DFT results

[r2SCAN meta-GGA] PrPdGa in Pnma (remark: other calculations of this phase find no net moment): magnetic moment = 2.29 μB/formula unit
[DFT (PBE)] MnFePt2Ni4 in Pmm2 (remark: another spin order may be lower): total spin moment = 9.92 μB/formula unit
[r2SCAN meta-GGA] AgAs15O40 in C2: magnetic moment = 0.00 μB per formula unit
[r2SCAN meta-GGA] CaCu3Rh4O12 in Im-3: net moment = 1.0 μB/formula unit
[r2SCAN+U+rVV10] titanium dichloride in C2/c: magnetic moment per formula unit = 0.00 μB
[r2SCAN+rVV10] Rb4Sc3UTe8 in R-3m: magnetic moment per formula unit = 3.00 μB
[r2SCAN meta-GGA] Ta8Mn in I4/mmm: total magnetic moment = 1.77 μB per formula unit
[r2SCAN meta-GGA] HgMo6S8 Chevrel phase: net moment = 0.00 μB/formula unit
[r2SCAN meta-GGA] monazite-type LaAsO4 in P21/c: total spin moment = 0.00 μB per formula unit
[r2SCAN meta-GGA] Ti3WN4 in Pm-3m: magnetic moment = 0.00 μB per formula unit
[r2SCAN meta-GGA] Bi2SeS2 in R3m: total magnetic moment = 0.00 μB per formula unit
[r2SCAN+D3(BJ)] V2Pt2S6TeSe in Cm (remark: another spin order may be lower): net moment per formula unit = 1.98 μB